Calculations on Pd5Ta3 (Im-3m) with a learned potential, on a structure that the potential relaxed and DFT didn't yield a volume of the MLFF-optimized structure without DFT optimization of 15.60 Å³/atom, a MLIP formation energy (MLIP-relaxed structure, no DFT relaxation) of -0.357 eV/atom and an energy relative to competing phases from a machine-learning potential, on a geometry optimized with the potential but not with DFT of 116 meV/atom.
With a learned potential, on a structure that the potential relaxed and DFT didn't, we obtain for Ca3Sb2 (R-3c) a volume of the MLFF-optimized structure without DFT optimization of 36.62 Å³/atom, a MLIP formation energy (MLIP-relaxed structure, no DFT relaxation) of -1.051 eV/atom and an energy relative to competing phases from a machine-learning potential, on a geometry optimized with the potential but not with DFT of 96 meV/atom. In experiments on Ca3Sb2 (La2O3 type (D5_2), P-3m1), the formation enthalpy is -728 kJ/mol (298 K).
With a learned potential, on a structure that the potential relaxed and DFT didn't, we obtain for Zr4Zn3N8 (P3m1) a volume of the MLFF-optimized structure without DFT optimization of 13.10 Å³/atom, a MLIP formation energy (MLIP-relaxed structure, no DFT relaxation) of -0.793 eV/atom and an energy relative to competing phases from a machine-learning potential, on a geometry optimized with the potential but not with DFT of 321 meV/atom.